At the r2SCAN level, ordered Al$_{2.5}$In$_{0.5}$NP$_{2}$ (Pm) shows a cell volume of 210.2 Å³, a number of atoms in the cell of 12 and a volume per atom of 17.52 Å³.
At the r2SCAN level, B$_{2}$BaRh$_{2}$ (I4/mmm) shows a unit cell volume (10 atoms) of 174.9 Å³ and a volume per atom of 17.49 Å³.
At the LDA level, Bi4Se3Te3 (Cm) shows a cell volume V of 594.5 Å³ and a number of formula units Z of 2.
According to r2SCAN, AgRuTaO5 (Pbam) has a unit cell volume (32 atoms) of 416.0 Å³.
At the r2SCAN level, zincblende magnesium telluride shows a cell volume (Z = 4) of 270.2 Å³.
At the rev-vdW-DF2 level, HfTaSSe3 (Pm) shows a unit cell volume of 134.7 Å³, a number of formula units Z of 1 and a volume per atom of 22.45 Å³.
According to MS-PBEl, CoGe$_{2}$NiSi$_{2}$ (R-3m) has a unit cell volume (hexagonal axes) of 248.2 Å³, a number of formula units Z of 3 and a volume per atom of 13.79 Å³.
At the BLYP+D3(BJ) level, CdSSeZn (Cm) shows a unit cell volume of 387.1 Å³, a number of formula units Z of 4 and a volume per atom of 24.20 Å³.
According to HSE06, F$_{6}$K$_{2}$LuNa (I4/m) has a cell volume V (20 atoms) of 329.5 Å³.
At the r2SCAN+rVV10 level, C30H46 (P-1) shows a unit-cell volume (76 atoms) of 579.1 Å³.
According to PBEsol, Fe$_{3}$Mn$_{4}$Ni (Fmmm) has a cell volume of 344.6 Å³ and a number of atoms in the cell of 32.
According to r2SCAN+U, lithium zinc vanadate (R3) has a unit-cell volume (hexagonal axes) of 1633 Å³ and a number of atoms in the cell of 126.
According to r2SCAN, NbO$_{4}$W (I-4m2) has a volume of the unit cell (12 atoms) of 134.8 Å³ and a volume per atom of 11.24 Å³.
According to r2SCAN+rVV10, GeK$_{2}$Ni$_{4}$P$_{3}$ (Pm) has a conventional cell volume (Z = 1) of 190.5 Å³.
According to MACE-MPA-0 (machine-learned potential), RhCo2Ni2Al5 (P4/mmm) has a cell volume of 121.6 Å³ and a number of formula units Z of 1.
At the r2SCAN+rVV10 level, AlCaCsTe$_{3}$ (Cmcm) shows a cell volume of 895.4 Å³, a number of formula units Z of 4 and a volume per atom of 37.31 Å³.